Al4N2PAs [P3m1] by DFT (LDA) => density of states within about 0.4 eV of the Fermi energy 0.050 states/eV per atom
pyrochlore Lu2Os2O7 by rSCAN (remark: doubtful: the run may have ended in a false, metastable or unconverged electronic or spin state) => density of states within about 0.4 eV of the Fermi energy 0.676 states/eV per atom, spin polarization near EF 10.49 %, maximum atom-resolved spin moment 0.145 Bohr magnetons
WC-type NbN [P-6m2], Mo at the Nb position (MoNb), Mo doping level: 25% by DFT-HSE06 => density of states within about 0.4 eV of the Fermi energy 0.203 states/eV per atom
D019 TiAl3 by DFT (LDA) => density of states within about 0.4 eV of the Fermi energy 0.596 states/eV per atom
PbRuO3 [Pnma], at 8 GPa by HSE12 => density of states within about 0.4 eV of the Fermi energy 0.073 states/eV per atom, spin polarization near EF -30.31 %, maximum atom-resolved spin moment 1.234 Bohr magnetons
ZrNi4P2 [P42/mnm] by AM05 => density of states within about 0.4 eV of the Fermi energy 0.709 states/eV per atom
SrPtAl2 [P21/m] by OFR2 => density of states within about 0.4 eV of the Fermi energy 0.461 states/eV per atom
LaPdZn [Pnma], ε = +2% along [001], all other strain components zero by BEEF-vdW => density of states within about 0.4 eV of the Fermi energy 0.687 states/eV per atom
Nb2WCo5Ni4 [Pmm2] by v2-sregTM => density of states within about 0.4 eV of the Fermi energy 0.572 states/eV per atom, spin polarization near EF -12.25 %
Cs2NaYbCl6 [Fm-3m], Sr substituting for Na, 1 in 4 by rev-vdW-DF2 => density of states within about 0.4 eV of the Fermi energy 0.402 states/eV per atom
La2CoSiGe [Cm] by DFT-PBEsol => density of states within about 0.4 eV of the Fermi energy 0.835 states/eV per atom, mixing enthalpy with respect to C2/m La2CoGe2 and C2/m La2CoSi2 1.112 meV per atom
HfOsP [P31m], neutral P vacancy (next to 3 Hf and 6 Os), 27-atom cell by DFT-PBEsol => density of states within about 0.4 eV of the Fermi energy 0.383 states/eV per atom
ZrTiSe3Te [Pm], neutral Te antisite on the Se site (TeSe) (site 4 of 6), supercell of 24 atoms by TM => density of states within about 0.4 eV of the Fermi energy 0.327 states/eV per atom
MgScZnIn [F-43m] by r2SCAN+SOC => density of states within about 0.4 eV of the Fermi energy 0.376 states/eV per atom
Mg2Co2Si [P4/mbm] by DFT-r2SCAN => density of states within about 0.4 eV of the Fermi energy 0.551 states/eV per atom
TiAl2 [I41/amd], +2% biaxial strain in the (001) plane by DFT-PBEsol => density of states within about 0.4 eV of the Fermi energy 0.468 states/eV per atom, strain energy 8.758 meV per atom, mean in-plane stress (negative in compression) 4.404 GPa
GdNiO3 [R-3c], N substituting for O, 8.33% N by PBEsol+U+SOC => density of states within about 0.4 eV of the Fermi energy 0.429 states/eV per atom, total magnetic moment per cell 28.36 Bohr magnetons, maximum atom-resolved spin moment 6.814 Bohr magnetons, largest single-atom μ_orb (magnitude) 0.010 Bohr magnetons
Hf5Te4 [I4/m], Ru at the Hf position (RuHf) (12-fold site), 1/15 substitution by DFT-HSE06 => density of states within about 0.4 eV of the Fermi energy 0.466 states/eV per atom
YOs2 [Fd-3m] by LDA+SOC => density of states within about 0.4 eV of the Fermi energy 0.950 states/eV per atom
W3MoGe2Si6 [C2/m], Al substituting for Si (next to 3 Mo, 5 Si and 2 W), 1 in 18 by OFR2 => density of states within about 0.4 eV of the Fermi energy 0.189 states/eV per atom
Hf3Fe2In3 [P31m] by DFT-HSE06 => density of states within about 0.4 eV of the Fermi energy 0.551 states/eV per atom
Au8In2SnPbSb4 [Cmmm], sheared by +4.5% between the [100] and [010] axes by OFR2 => density of states within about 0.4 eV of the Fermi energy 0.434 states/eV per atom
Ta2WVSe8 [P3m1] by rev-vdW-DF2 (remark: doubtful) => density of states within about 0.4 eV of the Fermi energy 0.479 states/eV per atom, spin polarization near EF -7.49 %
Hf3TiS4Se4 [P-3m1], neutral S interstitial, 36-atom cell by rVV10 => density of states within about 0.4 eV of the Fermi energy 0.178 states/eV per atom
RhPt3Al4 [R3] by HISS => density of states within about 0.4 eV of the Fermi energy 0.349 states/eV per atom
Pt12Ag3Sn [P4/mmm], at the lattice parameters of Ni12Ag3Sn by DFT-PBEsol => density of states within about 0.4 eV of the Fermi energy 0.554 states/eV per atom
Sc8As3Te4S [R-3m], neutral As antisite on the Sc site (AsSc) (next to 2 As, 1 S and 3 Te), supercell of 32 atoms by optB88-vdW => density of states within about 0.4 eV of the Fermi energy 0.465 states/eV per atom
Ti5Pd2NiSi8 [Pm], ε_biax = -1% in the (001) plane by DFT-r2SCAN => density of states within about 0.4 eV of the Fermi energy 0.408 states/eV per atom, strain energy 2.406 meV per atom, mean in-plane stress (negative in compression) -2.519 GPa
NbW2Ge2Si4 [Fmm2], Hf at the Nb position (HfNb), 1/4 substitution by DFT-r2SCAN => density of states within about 0.4 eV of the Fermi energy 0.209 states/eV per atom
V3Ir5 [Amm2] by DFT-PBEsol => density of states within about 0.4 eV of the Fermi energy 0.844 states/eV per atom, GH 174.8 GPa, Hill Young's modulus EH 444.9 GPa, isotropic Poisson ratio (VRH) 0.272, polycrystalline longitudinal sound velocity 5.719 km/s, S-wave velocity of the polycrystalline material 3.199 km/s
Ti2BC [Amm2] by DFT (LDA) => density of states within about 0.4 eV of the Fermi energy 0.389 states/eV per atom
La2AgZn4Ge3 [P-4m2], neutral Zn antisite on the La site (ZnLa), supercell of 30 atoms by DFT-HSE06 => density of states within about 0.4 eV of the Fermi energy 0.221 states/eV per atom